With PBEsol, we obtain for Mg2Ni4AsP3 in Amm2 a density of states N(E) averaged over approximately E_F ± 0.4 eV of 0.428 states/eV per atom, a polycrystalline shear modulus in the Voigt-Reuss-Hill approximation of 32.21 GPa, an isotropic Young's modulus in the Voigt–Reuss–Hill (VRH) scheme of 89.53 GPa, a largest normal-mode wavenumber at the simulation cell's Brillouin-zone center of 494.5 cm-1, a VRH Poisson's ratio of 0.390 and a longitudinal sound velocity v_l (polycrystalline) of 5.691 km s⁻¹.
With r2SCAN, we obtain for In₂Sn₃S₇ in P2₁/m a shear elastic modulus of 23.6 GPa, a modulus of elasticity in tension of 58.9 GPa, a Poisson's ratio of 0.25, a mass per unit volume of 4.83 g/cm3, a bulk modulus B of 37.0 GPa and a universal elastic anisotropy index of 0.65.
Calculations on Bi₂CdO₆ in P321 with r2SCAN yield a shear elastic modulus of 42.2 GPa, a modulus of elasticity in tension of 113 GPa, a Poisson's ratio of 0.34, a mass per unit volume of 8.32 g/cm3, a bulk modulus B of 120 GPa and a universal elastic anisotropy index of 0.14.
With r2SCAN, we obtain for Co₃Pt₂PdNi₂ in Pmmm (remark: doubtful: two programs disagree under PBEsol) an imaginary part of the refractive index at 589 nm of 4.585.
With TM, we obtain for NaHSe (sodium hydrogen selenide) in I4mm (remark: doubtful) a direction-averaged hole mass m_h (harmonic mean) of 0.684 m_e.
With HSE06, we obtain for As₂S₃O₁₂ (10-2) in P2₁/c (outermost layer O, subsurface a half layer of O and O, from the bulk band edges) a CBM depth below vacuum of 3.14 eV.
With r2SCAN, we obtain for VNi₃Al₂ in P4/mmm a number of electrons in occupied 3d states per V atom of 3.9, an occupied V 3d band centre relative to E_F of -2.08 eV, a number of electrons in occupied 3d states per Ni atom of 8.9, an occupied Ni 3d band centre relative to E_F of -2.55 eV, a number of electrons in occupied 3p states per Al atom of 2.5 and an occupied Al 3p band centre relative to E_F of -4.53 eV.
Calculations on the interface of LaₓBi₁₋ₓInO₃ (x = 0.5) with PbHfO₃, strained to PbHfO₃ (001) with a dielectric-dependent hybrid+SOC yield a valence band offset (La₀.₅Bi₀.₅InO₃ relative to PbHfO₃) of -0.153 eV, a calculated E_g(La₀.₅Bi₀.₅InO₃) of 3.988 eV and a calculated E_g(PbHfO₃) of 3.484 eV.
With HSE06+BSE, we obtain for SrPbMo2O8 in I-4 (-0.8% uniaxial strain along [001]) (remark: doubtful: the k-points may have missed a band edge, or a crossing of bands) an E_B of the lowest-lying direct exciton of 1.135 eV.
Calculations on NaTa₃O₈ in P2₁/m with r2SCAN yield a calculated band-gap energy of 4.21 eV.
With r2SCAN, we obtain for Ag5AuIn2 in Pbam a formation energy per atom of -0.08 eV per atom.
Calculations on SrBi₄Ti₄O₁₅ (strontium bismuth titanate) in Cmc2₁ with r2SCAN shifted to the HSE06 gap yield an absorption threshold for vertical transitions at α = 1 μm⁻¹ of 4.27 eV, a calculated offset of the absorption onset above the band gap of 0.17 eV, an absorption threshold for vertical transitions at α = 10 μm⁻¹ of 4.76 eV, an α_direct at λ = 589 nm of 0.00 per μm and a limiting efficiency of a 0.5-micrometre-thick solar cell based on the direct absorption spectrum of 0.0 %.